Calculated properties

crystal & symmetry & functional & remark & E_form [eV atom⁻¹] & lab value \\
\hline
CrF4 & P21/c & r²SCAN+U+rVV10 & - & -2.56 & CrF4 (phase not stated): formation enthalpy -1247 kJ/mol (298 K) \\
Zr5SSe8Te & P3m1 & r²SCAN+D3(BJ) & - & -1.55 & - \\
Ba3GaO5 & I4/mcm & DFT (r2SCAN) & - & -2.52 & - \\
Sb4Te3 & No. 166 & rev-vdW-DF2 & - & -0.08 & - \\
Fe2Sr3O4Cl2 & No. 139 & BEEF-vdW & doubtful: it includes the strain energy of another functional's geometry & -2.18 & - \\
GeSi3 & No. 115 & DFT-PBEsol & - & 0.01 & - \\
PdSr2O3 & No. 71 & DFT (r2SCAN) & - & -2.28 & - \\
NiLaSi2 & No. 63 & DFT (r2SCAN) & - & -0.83 & - \\
Pd3TaMg2 & No. 123 & DFT (LDA) & doubtful: it includes the strain energy of another functional's geometry & -0.57 & - \\
InScYN3 & No. 156 & DFT (r2SCAN) & - & -1.36 & - \\
C14H12O10Pb2S2 & No. 14 & r²SCAN+rVV10 & - & -0.58 & - \\
BiHgBa2P & No. 11 & r²SCAN+rVV10 & - & -0.98 & - \\